Task: estimate the r2SCAN+U result for Sr4FeRh2O9 in P321.
Answer: effective hole mass along the crystallographic c axis 3.6 m₀

Q: What does DFT-r2SCAN give for MgGaRhO4 in P4122?
A: The hole effective mass m_h* in the (001) plane is 4.2 m₀ and the effective hole mass along the crystallographic c axis is 3.8 m₀.

Task: estimate the DFT-r2SCAN result for NaErS2 in R-3m.
Answer: hole effective mass m_h* in the (001) plane 0.69 m₀ and effective hole mass along the crystallographic c axis 3.4 m₀

Task: estimate the r2SCAN+rVV10 result for erbium(III) bromide (ErBr3) in C2/m.
Answer: m_h* (4° from c*) 0.76 m₀, m_h* (4° from a) 3.1 m₀ and b-axis hole mass m_h,b 6.8 m₀

Q: What does r2SCAN+rVV10 give for RbLi2CuSe2 in I4/mmm?
A: The hole effective mass m_h* in the (001) plane is 1.9 m₀ and the effective hole mass along the crystallographic c axis is 0.62 m₀.

Q: What does DFT-r2SCAN give for CsZn4Sb3O12 in R3?
A: The hole effective mass m_h* in the (001) plane is 5.0 m₀ and the effective hole mass along the crystallographic c axis is 14 m₀.

Task: estimate the DFT-r2SCAN result for LiNb3Rh4Bi4 in I-42m.
Answer: hole effective mass m_h* in the (001) plane 0.55 m₀ and effective hole mass along the crystallographic c axis 8.5 m₀

Q: What does DFT-r2SCAN give for BaCuO2(O2) in P-1?
A: The hole effective mass m_h* at 33° from the (100) normal is 2.2 m₀, the hole effective mass at 34° from the b axis is 4.4 m₀ and the hole effective mass m_h* at 6° from [001] is 5.9 m₀.

Q: What does DFT-r2SCAN give for ordered Ba0.5Sr0.5F2 in P4/mmm?
A: The hole effective mass m_h* in the (001) plane is 4.0 m₀ and the effective hole mass along the crystallographic c axis is 2.8 m₀.

Task: estimate the r2SCAN+rVV10 result for Rb2PuBr4Cl2 in C2/m.
Answer: effective hole mass along the crystallographic c axis 2.3 m₀

Q: What does DFT-r2SCAN give for Ba4GaSbO8 in Cmmm?
A: The hole effective mass along the a axis is 2.4 m₀, the effective hole mass along the crystallographic c axis is 2.6 m₀ and the b-axis hole mass m_h,b is 3.5 m₀.

Q: What does r2SCAN+U give for MnSnO4 in I41md?
A: The hole effective mass m_h* in the (001) plane is 1.6 m₀ and the effective hole mass along the crystallographic c axis is 1.9 m₀.

Q: What does DFT-r2SCAN give for AcAgO2 in P63/mmc?
A: The hole effective mass m_h* in the (001) plane is 3.1 m₀ and the effective hole mass along the crystallographic c axis is 1.1 m₀.

Task: estimate the r2SCAN+rVV10 result for RbLiCu2Cl4 in I222.
Answer: b-axis hole mass m_h,b 1.1 m₀, effective hole mass along the crystallographic c axis 1.5 m₀ and hole effective mass along the a axis 1.9 m₀

Task: estimate the DFT-r2SCAN result for Na2Mg(PO4)F in Pbcn.
Answer: effective hole mass along the crystallographic c axis 18 m₀, hole effective mass along the a axis 24 m₀ and b-axis hole mass m_h,b 24 m₀

Task: estimate the DFT-r2SCAN result for BaIn(BF4)F2 in P1.
Answer: m_h* (8° from a) 3.0 m₀ and hole effective mass at 8° from the b axis 4.6 m₀